[r2SCAN+U+rVV10] Tl₂Mn₃Br₈ in C2/m, monoclinic: mh* at 20° from [101̄] = 1.8 m0, mh* at 25° from [101] = 3.3 m0, b-axis hole effective mass = 4.5 m0
[r2SCAN+rVV10] RaSr₂Bi₂ in P3̄m1, trigonal: mh* (ab plane) = 2.2 m0, m*h,∥c = 0.53 m0
[r2SCAN+rVV10] CsZnNpSe₃ in Cmcm, orthorhombic: a-axis hole effective mass = 0.30 m0, b-axis hole effective mass = 29 m0, m*h,∥c = 30 m0
[DFT-r2SCAN] TlCr2V3S8 in Cm: b-axis hole effective mass = 1.5 m0, mh* at 27° from [101] = 1.5 m0, mh* at 11° from [101̄] = 2.2 m0
[DFT-r2SCAN] TlCu₃Se₂ in C2/m, monoclinic: b-axis hole effective mass = 0.18 m0, mh* (10° from c) = 2.9 m0, mh at 10° to the (100) plane normal = 6.1 m0
[r2SCAN+rVV10] C₁₂H₁₂F₆N₂O₄Si in P2₁/c, monoclinic: mh at 9° to the (100) plane normal = 20 m0, b-axis hole effective mass = 33 m0
[r2SCAN+rVV10] BiHgO₂Br in P2₁/m, monoclinic: b-axis hole effective mass = 1.4 m0, hole effective mass mh* at 13° from [100] = 1.8 m0, mh at 13° to the (001) plane normal = 6.0 m0